Simulation summary

When Zn4CdCuO6 (Cm, no. 8) is calculated with DFT-HSE06 (remark: another spin order may be lower), the total magnetic moment is 1.00 μB per formula unit.
When AlCo2Ge (Fm-3m, no. 225) is calculated with DFT-r2SCAN, the magnetic moment per formula unit is 1.31 μB.
When TiMnS4 (C2/m) is calculated with DFT-HSE06 (remark: other calculations of this phase find no net moment), the magnetic moment per formula unit is 3.0 μB.
When Mn13Ge2I24 (P-3) is calculated with r2SCAN+U+rVV10 (remark: the magnetic order is undecided), the net moment per formula unit is 59.00 μB.
We ran DFT-PBE on WTa3HoC5 (P63mc, no. 186) (remark: 4f moments left out) and found that its total spin moment is 0.00 μB per formula unit.
When Y8Sb7 (Fm-3m) is calculated with DFT-r2SCAN, the net moment per formula unit is 0.00 μB.
We ran DFT-r2SCAN on AuRh5C4 (P21/m, no. 11) and found that its magnetic moment is 0.00 μB per formula unit.
We ran DFT-PBEsol on MnFeCoNi5 (Pmmm) and found that its total magnetic moment is 10.20 μB per formula unit.
We ran DFT-r2SCAN on LaYGa2O6 (I41) and found that its total magnetic moment per formula unit is 0.00 μB.
We ran r2SCAN+D4 on ScTe2S (Cmcm, no. 63) and found that its total spin moment is 0.00 μB per formula unit.
When Pt3IrSb4 (P-3m1, no. 164) is calculated with DFT-r2SCAN, the magnetic moment is 0.00 μB/formula unit.
We ran DFT-PBEsol on Gd2Si2O7 (P21/c) (remark: other calculations of this phase find no net moment) and found that its net moment per formula unit is 14.00 μB.